Simulation summary

Task: estimate the r2SCAN+rVV10 result for TiSe5 in Cmcm.
Answer: unit cell volume (Z = 4) 584.4 Å³ and volume per atom 24.35 Å³

Q: What does HSE06 give for Sr2TaNbN2O4 in P4bm?
A: The unit cell volume is 265.4 Å³ and the number of formula units Z is 2.

Q: What does MS2 give for GeNi3Si2 in P4mm?
A: The unit cell volume is 74.72 Å³, the number of atoms in the cell is 6 and the volume per atom is 12.45 Å³.

Q: What does HSE06 give for Sr7BeMn16F48 in Cm?
A: The unit cell volume is 2218 Å³ and the number of formula units Z is 2.

Q: What does PBEsol give for CaAuZn3 in I4mm?
A: The unit cell volume is 188.3 Å³ and the number of formula units Z is 2.

Q: What does r2SCAN+rVV10 give for Zn2InAsTe2 in Imm2?
A: The unit cell volume (Z = 2) is 337.7 Å³.

Q: What does r²SCAN give for Th2HfTaON5 in Pc?
A: The unit cell volume (20 atoms) is 270.6 Å³.

Task: estimate the PBEsol result for BaMn2As2 in I4/mmm.
Answer: unit cell volume (Z = 2) 209.4 Å³

Task: estimate the r²SCAN result for CsWSbO6 in Ima2.
Answer: unit cell volume (Z = 4) 550.8 Å³

Q: What does Stillinger-Weber (force field) give for Cd2STe in P-4m2?
A: The unit cell volume is 116.5 Å³ and the number of formula units Z is 1.

Q: What does r²SCAN give for Ca16Zr6TiSn9N32 in C2/m?
A: The unit cell volume (Z = 2) is 1674 Å³.

Task: estimate the r2SCAN+U result for TlCuF6 in R-3.
Answer: unit cell volume (hexagonal axes) 308.6 Å³ and number of atoms in the cell 24

Q: What does r²SCAN give for MgAu7Ga2Bi2 in C2/m?
A: The unit cell volume (24 atoms) is 503.3 Å³.

Task: estimate the r2SCAN+rVV10 result for RbPbScCl6 in P-31c.
Answer: unit cell volume (Z = 2) 576.5 Å³

Task: estimate the PET-OMAD-S (machine-learned potential) result for RbCd2AsSe in I-4m2.
Answer: unit cell volume (Z = 2) 330.7 Å³

Q: What does r²SCAN give for CsCoO2 in Cmce?
A: The unit cell volume (32 atoms) is 606.4 Å³.